[PBEsol] Au2 Cu1 Mg3 Y3 in P-62m, (10-10) face, 13.0 Å film: E_vac − EF = 3.31 eV
[r²SCAN] Co1 Ge3 Ni5 in P6₃/mcm, (10-12) face: E_vac − EF = 4.62 eV
[WC] Al3 Au1 Rh2 Zr3 in P-62m, (10-10) face, 6.3 Å film: E_vac − EF = 3.55 eV
[r²SCAN] CrB-type tantalum monoboride, (131) face: E_vac − EF = 3.72 eV [experiment: TaB (Cmcm): work function = 2.9 eV]
[r²SCAN] S3 Ti8 in C2/m, (001) face, terminated by S over Ti and Ti: E_vac − EF = 3.86 eV
[r²SCAN] In2 P2 Sr1 in P6₃/mmc, (10-10) face: E_vac − EF = 3.24 eV
[r²SCAN] Ag4 La3 Si2 in C2/m, (40-1) face, terminated by Ag over AgSi: E_vac − EF = 3.04 eV
[r²SCAN] Nb4 Si5 V2 in Ibam, (110) face, terminated by Si over Si and Si: E_vac − EF = 4.97 eV
[r²SCAN] Ba2 O8 Tc3 in Cmmm, (20-1) face: E_vac − EF = 3.35 eV
[r²SCAN] Bi1 Nb5 in Cmmm, (130) face, terminated by Nb over Nb and Nb₂Bi: E_vac − EF = 3.65 eV
[r2SCAN+rVV10] Ag2 Ba1 S1 Se3 V1 in P1, (01-1) face, terminated by Se over Ag and Se: E_vac − EF = 5.27 eV
[r2SCAN+rVV10] Sb1 Te2 Y3 in Immm, (010) face, terminated by Sb1 Te2 Y3 over Sb1 Te2 Y3: E_vac − EF = 3.13 eV
[r²SCAN] Co4 Ge7 Zr4 in I4/mmm, (101) face, terminated by 2 Co over ZrGe₃: E_vac − EF = 4.30 eV
[r²SCAN] Be4 Co2 Ni3 Si2 in Immm, (011) face: E_vac − EF = 4.58 eV
[r²SCAN] Mn1 Mo3 in P4/mmm, (112) face: E_vac − EF = 3.92 eV
[r²SCAN] I1 Mo3 S3 in R-3, (11-20) face, terminated by S over MoS: E_vac − EF = 5.39 eV
[r2SCAN+rVV10] Cd2 Hg1 in I4/mmm, (100) face: E_vac − EF = 4.10 eV
[r²SCAN] C1 Rh3 Tm1 in Pm-3m, (110) face, terminated by TmRhC over 2 Rh: E_vac − EF = 3.68 eV
[PBEsol] Ga3 Ge1 La3 in Imm2, (010) face, 11.1 Å film: E_vac − EF = 3.41 eV
[r²SCAN] Cr2 Ge5 Ti4 in Ibam, (210) face: E_vac − EF = 4.38 eV
[r²SCAN] Sr2Ag2In in C2/c, (100) surface, 10.3 Å film: E_vac − EF = 2.49 eV
[r²SCAN] B1 Ge3 Nb5 in P6₃/mcm, (21-30) face: E_vac − EF = 4.50 eV
[PBEsol] La1 Mg1 Sn1 in P4/nmm, (100) face, 9.2 Å film: E_vac − EF = 3.44 eV
[r²SCAN] Pb1 Pd2 Sm1 in P6₃/mmc, (11-20) face: E_vac − EF = 3.94 eV
[r²SCAN] Hf5 Ni1 Sn3 in P6₃/mcm, (10-11) face, terminated by Sn over Hf: E_vac − EF = 3.98 eV
[r²SCAN] Pd1 Si1 Y1 in Pmmn, (021) face, terminated by Y₄Pd₂Si₂ over Pd: E_vac − EF = 3.08 eV
[PBEsol] Au1 Ba1 In3 in I4mm, (100) face, 7.1 Å film: E_vac − EF = 3.62 eV
[r2SCAN+D3(BJ)-ATM] Ga1 Hf2 N1 in R3m, (11-20) face, 4.8 Å film: E_vac − EF = 3.58 eV
[PBEsol] PdF₄ (palladium(IV) fluoride), freestanding sheet: E_vac − EF = 9.13 eV
[r²SCAN] Co1 Nb4 S8 in P6₃/mmc, (10-11) face, terminated by half a layer of S over 2 S and 4 Nb: E_vac − EF = 5.26 eV
[r²SCAN] O1 Ti3 Zn1 in Cmcm, (130) face, terminated by Zn over 3 Ti: E_vac − EF = 3.86 eV
[r²SCAN] Ag2 Ba1 In5 in Immm, (011) face, terminated by half a layer of Ba over In: E_vac − EF = 2.84 eV